When Ba$_{2}$Sr (space group Cm, No. 8) is calculated with r2SCAN, the number of interstitial electrons per formula unit is 0.11.
We ran r2SCAN on Nd$_{5}$Mg$_{41}$ (space group I4/m, No. 87) and found that its number of interstitial electrons per formula unit is 2.91.
When Sc$_{3}$ZrIr (space group C2/m, No. 12) is calculated with r2SCAN, the number of interstitial electrons per formula unit is 0.08.
When LaAuAl$_{6}$ (space group P4/mmm, No. 123) is calculated with r2SCAN, the number of interstitial electrons per formula unit is 0.59.
When LaMg$_{3}$Ga$_{2}$ (space group Immm, No. 71) is calculated with r2SCAN, the number of interstitial electrons per formula unit is 0.05.
We ran r2SCAN on ZrTi$_{4}$N$_{2}$ (space group R-3m, No. 166) and found that its number of interstitial electrons per formula unit is 0.02.
When Sr$_{4}$Ca$_{3}$Ag (space group P4/mmm, No. 123) is calculated with r2SCAN, the number of interstitial electrons per formula unit is 0.07.
We ran r2SCAN on Sr$_{3}$Pd$_{6}$Sn$_{2}$ (space group Im-3m, No. 229) and found that its number of interstitial electrons per formula unit is 0.04.
When La$_{9}$Al$_{3}$N$_{2}$ (space group P-3m1, No. 164) is calculated with r2SCAN, the number of interstitial electrons per formula unit is 0.15.
We ran r2SCAN+rVV10 on YScC (space group C2/m, No. 12) and found that its number of interstitial electrons per formula unit is 0.24.
We ran r2SCAN on Tb4IrIn (space group F-43m) and found that its number of interstitial electrons per formula unit is 0.04.
We ran r2SCAN on Ba$_{6}$InGe$_{2}$ (space group Immm, No. 71) and found that its number of interstitial electrons per formula unit is 0.37.
We ran r2SCAN on CaMg$_{11}$Al (space group C2/m, No. 12) and found that its number of interstitial electrons per formula unit is 3.96.
When SrLa$_{2}$P (space group R3m, No. 160) is calculated with r2SCAN+rVV10, the number of interstitial electrons per formula unit is 0.25.